Calculated properties

* In3S4 (indium sulfide) [Cmmm]: PBEsol unit cell volume 310.3 Å³, number of formula units Z 2, volume per atom 22.16 Å³
* CsSc4S6 (cesium scandium sulfide) [P21/m]: r²SCAN unit cell volume 549.3 Å³, number of formula units Z 2, volume per atom 24.97 Å³
* Ba8Cu5AuZn2 intermetallic [Fmm2]: HSE06 conventional cell volume (64 atoms) 2302 Å³
* tetragonal tungsten trioxide [P4/nmm]: PBEsol unit-cell volume (8 atoms) 111.5 Å³
* LaH2Cl [R-3m]: rVV10 volume of the conventional unit cell (hexagonal axes, Z = 6) 418.9 Å³
* CoReO4 (cobalt rhenium oxide) [Cmmm]: r²SCAN unit cell volume 117.0 Å³, number of atoms in the cell 12
* CdBeSeTe [P3m1]: PBEsol volume of the conventional unit cell 99.89 Å³, number of formula units Z 1
* yttrium fluorosulfide (YSF) [R-3m]: r²SCAN cell volume (hexagonal axes, 18 atoms) 351.0 Å³